crystal & symmetry & method & remark & result \\
\hline
Na2Sn2O3 & I213 & r2SCAN+rVV10 & - & total spin moment 0.00 μB per formula unit \\
K$_{2}$HgSnS$_{4}$ & I$\bar{4}$2m & r2SCAN+rVV10 & - & total moment μ$_{tot}$ 0.00 μB per formula unit \\
Mn$_{11}$Pd$_{21}$ & P4/mmm & r2SCAN & - & total moment μ$_{tot}$ 21.10 μB per formula unit \\
PdAuIn$_{2}$ & P$\bar{3}$m1 & r2SCAN+rVV10 & - & magnetic moment 0.00 μB/formula unit \\
ScGe$_{2}$F$_{7}$ & Immm & r2SCAN+D4 & - & magnetic moment 0.00 μB per formula unit \\
RhCo$_{2}$ & P4/nmm & PBEsol & another spin order may be lower & net magnetic moment 3.39 μB/formula unit \\
Zr3TiZn8 & R3m & r2SCAN & - & total moment μ$_{tot}$ 4.68 μB per formula unit \\
Al$_{3}$RhO$_{6}$ & R3 & r2SCAN & - & net moment 0.00 μB/formula unit \\